First-principles data

Calculations on CrTl2CsCl6 (P21/c) with r²SCAN+U+rVV10 yield a cesium 5p occupation number per atom of 6.0, an occupied Cs 5p band center relative to the valence band maximum of -7.19 eV, a thallium 6s occupation number per atom of 1.9, an occupied Tl 6s band center relative to the valence band maximum of -3.23 eV, a thallium 6p occupation number per atom of 0.8 and a chromium 3d occupation number per atom of 4.4. Calculations on double perovskite MnNiTb2O6 with r²SCAN+U yield an oxygen 2p occupation number per atom of 5.0 and an occupied O 2p band center relative to the valence band maximum of -2.69 eV. Calculations on RuMnLi2O6 (C2) with r²SCAN+U yield a manganese 3d occupation number per atom of 4.8, an occupied Mn 3d band center relative to the valence band maximum of -4.20 eV, a ruthenium 4d occupation number per atom of 5.4, an occupied Ru 4d band center relative to the valence band maximum of -4.82 eV, an oxygen 2p occupation number per atom of 4.9 and an occupied O 2p band center relative to the valence band maximum of -3.20 eV. With r²SCAN+rVV10, we obtain for Sr3SbP (P21/c) an antimony 5s occupation number per atom of 1.8, an occupied Sb 5s band center relative to the valence band maximum of -8.12 eV, an antimony 5p occupation number per atom of 4.9, an occupied Sb 5p band center relative to the valence band maximum of -1.24 eV, a phosphorus 3p occupation number per atom of 4.9 and an occupied P 3p band center relative to the valence band maximum of -1.05 eV. With r²SCAN+rVV10, we obtain for C9H17B9FeO2 (P-1) an iron 3d occupation number per atom of 6.8, an occupied Fe 3d band center relative to the valence band maximum of -2.20 eV, a hydrogen 1s occupation number per atom of 0.8, an occupied H 1s band center relative to the valence band maximum of -4.86 eV, a boron 2p occupation number per atom of 2.2 and an occupied B 2p band center relative to the valence band maximum of -3.59 eV. With r2SCAN meta-GGA, we obtain for Sn2Al2Y3 (Immm) a tin 5p occupation number per atom of 3.0 and an occupied Sn 5p band centre relative to E_F of -2.56 eV. Calculations on Ra2GdNpO6 (Fm-3m) with r²SCAN+U yield a neptunium 5f occupation number per atom of 3.6, an occupied Np 5f band center relative to the valence band maximum of -1.87 eV, an oxygen 2p occupation number per atom of 4.9 and an occupied O 2p band center relative to the valence band maximum of -3.09 eV. Calculations on PdNiSc2 (Fm-3m) with r2SCAN meta-GGA yield a scandium 3d occupation number per atom of 1.8, an occupied Sc 3d band centre relative to E_F of -2.31 eV, a nickel 3d occupation number per atom of 8.9, an occupied Ni 3d band centre relative to E_F of -1.92 eV, a palladium 4d occupation number per atom of 9.3 and an occupied Pd 4d band centre relative to E_F of -3.95 eV. With r²SCAN+U, we obtain for WAl2MnO8 (Cmmm) an oxygen 2p occupation number per atom of 5.0 and an occupied O 2p band center relative to the valence band maximum of -3.34 eV. Calculations on PtAgSr3O6 (R-3c) with r2SCAN meta-GGA yield a silver 4d occupation number per atom of 9.7, an occupied Ag 4d band centre relative to E_F of -2.88 eV, a platinum 5d occupation number per atom of 7.5, an occupied Pt 5d band centre relative to E_F of -4.33 eV, an oxygen 2p occupation number per atom of 5.1 and an occupied O 2p band centre relative to E_F of -2.79 eV. Calculations on TaUB4 (P6/mmm) with r2SCAN meta-GGA yield a uranium 6d occupation number per atom of 2.6, an occupied U 6d band centre relative to E_F of -4.12 eV, a uranium 5f occupation number per atom of 3.0, an occupied U 5f band centre relative to E_F of -1.21 eV, a tantalum 5d occupation number per atom of 3.8 and an occupied Ta 5d band centre relative to E_F of -4.50 eV. Calculations on Nb4Ti2Ge5 (Ibam) with r2SCAN meta-GGA yield a titanium 3d occupation number per atom of 3.0, an occupied Ti 3d band centre relative to E_F of -1.85 eV, a niobium 4d occupation number per atom of 4.3, an occupied Nb 4d band centre relative to E_F of -2.47 eV, a germanium 4s occupation number per atom of 1.3 and an occupied Ge 4s band centre relative to E_F of -9.38 eV. Calculations on VCaSrF6 (P-31c) with r²SCAN+U yield a vanadium 3d occupation number per atom of 3.4, an occupied V 3d band center relative to the valence band maximum of -0.78 eV, a fluorine 2p occupation number per atom of 5.8 and an occupied F 2p band center relative to the valence band maximum of -6.04 eV. Calculations on Fe2NdBaO5 (Pmma) with r²SCAN+U yield a barium 5p occupation number per atom of 5.9, an occupied Ba 5p band center relative to the valence band maximum of -12.50 eV, a neodymium 5d occupation number per atom of 1.2, an occupied Nd 5d band center relative to the valence band maximum of -4.05 eV, an iron 3d occupation number per atom of 6.0 and an occupied Fe 3d band center relative to the valence band maximum of -4.79 eV. With r2SCAN meta-GGA, we obtain for Ga3AgCu4La2 (P-4m2) a silver 4d occupation number per atom of 9.8, an occupied Ag 4d band centre relative to E_F of -5.30 eV, a gallium 4s occupation number per atom of 1.3, an occupied Ga 4s band centre relative to E_F of -6.33 eV, a gallium 4p occupation number per atom of 2.5 and an occupied Ga 4p band centre relative to E_F of -2.25 eV. With r²SCAN+rVV10, we obtain for UAgYS4 (Imma) a silver 4d occupation number per atom of 9.8, an occupied Ag 4d band centre relative to E_F of -3.98 eV, an yttrium 4d occupation number per atom of 1.7, a uranium 6d occupation number per atom of 2.3, a uranium 5f occupation number per atom of 2.8 and an occupied U 5f band centre relative to E_F of -1.43 eV. With r2SCAN meta-GGA, we obtain for Ga2Rh4NiCo (P4/mmm) a cobalt 3d occupation number per atom of 7.6, an occupied Co 3d band centre relative to E_F of -2.16 eV, a nickel 3d occupation number per atom of 8.6, an occupied Ni 3d band centre relative to E_F of -2.58 eV, a rhodium 4d occupation number per atom of 8.4 and an occupied Rh 4d band centre relative to E_F of -2.75 eV. With r2SCAN meta-GGA, we obtain for IrCa3O6 (R-3) an iridium 5d occupation number per atom of 6.0, an occupied Ir 5d band center relative to the valence band maximum of -4.90 eV, an oxygen 2p occupation number per atom of 5.1 and an occupied O 2p band center relative to the valence band maximum of -2.42 eV. With r2SCAN meta-GGA, we obtain for In4AuSr5 (P4/mmm) a gold 5d occupation number per atom of 9.9, an occupied Au 5d band centre relative to E_F of -4.33 eV, an indium 5s occupation number per atom of 1.6, an occupied In 5s band centre relative to E_F of -5.16 eV, an indium 5p occupation number per atom of 2.7 and an occupied In 5p band centre relative to E_F of -1.21 eV. With r2SCAN meta-GGA, we obtain for AlSbO4 (Pnc2) an oxygen 2p occupation number per atom of 5.1 and an occupied O 2p band center relative to the valence band maximum of -2.92 eV. With r2SCAN meta-GGA, we obtain for Ga9Pd2Ho3 (Immm) a holmium 5d occupation number per atom of 2.2, an occupied Ho 5d band centre relative to E_F of -3.11 eV, a palladium 4d occupation number per atom of 9.2, an occupied Pd 4d band centre relative to E_F of -4.00 eV, a gallium 4s occupation number per atom of 1.0 and an occupied Ga 4s band centre relative to E_F of -7.54 eV. With r2SCAN meta-GGA, we obtain for Y2SiS5 (P21/c) an yttrium 4d occupation number per atom of 1.7, a silicon 3p occupation number per atom of 2.2, a sulfur 3p occupation number per atom of 4.7 and an occupied S 3p band center relative to the valence band maximum of -2.26 eV. Calculations on Ga4NbTi2 (I4/mmm) with r2SCAN meta-GGA yield a titanium 3d occupation number per atom of 3.0, an occupied Ti 3d band centre relative to E_F of -1.64 eV, a niobium 4d occupation number per atom of 4.3, an occupied Nb 4d band centre relative to E_F of -1.69 eV, a gallium 4s occupation number per atom of 1.0 and an occupied Ga 4s band centre relative to E_F of -7.08 eV. Calculations on Fe3ScGe2 (P6/mmm) with r2SCAN meta-GGA yield a germanium 4p occupation number per atom of 3.2 and an occupied Ge 4p band centre relative to E_F of -4.11 eV. With r²SCAN+U, we obtain for CsKUCl6 (P-31c) a cesium 5p occupation number per atom of 6.0, an occupied Cs 5p band center relative to the valence band maximum of -7.18 eV, a potassium 3p occupation number per atom of 6.0, an occupied K 3p band center relative to the valence band maximum of -12.40 eV, a uranium 6d occupation number per atom of 2.1 and a uranium 5f occupation number per atom of 2.7. Calculations on BeCsF3 (Pnma) with r2SCAN meta-GGA yield a cesium 5p occupation number per atom of 5.9, an occupied Cs 5p band center relative to the valence band maximum of -4.14 eV, a fluorine 2p occupation number per atom of 5.7 and an occupied F 2p band center relative to the valence band maximum of -1.35 eV. Calculations on Cu3RuLa4 (P4/mmm) with r2SCAN meta-GGA yield a copper 3d occupation number per atom of 9.7 and an occupied Cu 3d band centre relative to E_F of -3.05 eV. Calculations on Ga2Ni3Fe (P-3m1) with r2SCAN meta-GGA yield a gallium 4p occupation number per atom of 2.6 and an occupied Ga 4p band centre relative to E_F of -4.39 eV. Calculations on IrNi8Sc3 (R3m) with r2SCAN meta-GGA yield a scandium 3d occupation number per atom of 1.9, an occupied Sc 3d band centre relative to E_F of -2.41 eV, a nickel 3d occupation number per atom of 8.8, an occupied Ni 3d band centre relative to E_F of -2.06 eV, an iridium 5d occupation number per atom of 8.1 and an occupied Ir 5d band centre relative to E_F of -2.57 eV. Calculations on LaCo2GeP (I4mm) with r2SCAN meta-GGA yield a lanthanum 5d occupation number per atom of 2.3, an occupied La 5d band centre relative to E_F of -2.98 eV, a lanthanum 4f occupation number per atom of 0.2, an occupied La 4f band centre relative to E_F of -2.01 eV, a cobalt 3d occupation number per atom of 7.9 and an occupied Co 3d band centre relative to E_F of -1.96 eV. With r2SCAN meta-GGA, we obtain for Ga4Pd2RhSr (R-3m) a rhodium 4d occupation number per atom of 8.4, an occupied Rh 4d band centre relative to E_F of -2.80 eV, a palladium 4d occupation number per atom of 9.3, an occupied Pd 4d band centre relative to E_F of -3.63 eV, a gallium 4s occupation number per atom of 1.2 and an occupied Ga 4s band centre relative to E_F of -6.63 eV. Calculations on Np3AgRb2S8 (P1) with r²SCAN+rVV10 yield a rubidium 4p occupation number per atom of 6.0, an occupied Rb 4p band center relative to the valence band maximum of -10.71 eV, a silver 4d occupation number per atom of 9.8, an occupied Ag 4d band center relative to the valence band maximum of -3.24 eV, a neptunium 6d occupation number per atom of 2.3 and a neptunium 5f occupation number per atom of 3.9.